DFT results

Within DFT-r2SCAN, Mg2PtAu6 (C2/m) is found to have a conventional cell volume (Z = 2) of 306.4 Å³ and a volume per atom of 17.02 Å³.
monoclinic ScHfTi2O4 (P2/m) was studied in DFT-r2SCAN, where its conventional cell volume (Z = 1) equals 84.01 Å³.
Within r2SCAN+rVV10, β-lithium orthovanadate is found to have a conventional cell volume (Z = 2) of 166.1 Å³.
zinc-blende AlAs (F-43m) was studied in DFT-PBEsol, where its conventional cell volume equals 183.4 Å³ and its number of atoms in the cell equals 8.
monoclinic YMnFeO4 (P21/m) was studied in DFT-r2SCAN, where its conventional cell volume (Z = 2) equals 177.5 Å³ and its volume per atom equals 12.68 Å³.
Within DFT (LDA), cubic Mn2CoSn (F-43m) is found to have a conventional cell volume of 199.3 Å³, a number of formula units Z of 4 and a volume per atom of 12.46 Å³.
tetragonal Rb2MgI4 (I4/mmm) was studied in r2SCAN+rVV10, where its conventional cell volume equals 597.5 Å³, its number of formula units Z equals 2 and its volume per atom equals 42.68 Å³.
tetragonal MgReSbBi (I4/mmm) was studied in PW91, where its conventional cell volume equals 376.4 Å³, its number of atoms in the cell equals 16 and its volume per atom equals 23.53 Å³.
Ag4ZrTe4 (I-42m) was studied in PET-OMat-S (machine-learned potential), where its conventional cell volume equals 557.9 Å³ and its number of formula units Z equals 2.
Within r2SCAN+rVV10, monoclinic InPa2Se6 (C2/m) is found to have a conventional cell volume (Z = 2) of 452.7 Å³.
rhombohedral TlIn2Ga2O6(AsO4) (R-3) was studied in DFT-r2SCAN, where its conventional cell volume (hexagonal axes, 96 atoms) equals 1140 Å³.
orthorhombic TiMoGe (Pnma) was studied in DFT-r2SCAN, where its conventional cell volume (Z = 4) equals 189.2 Å³.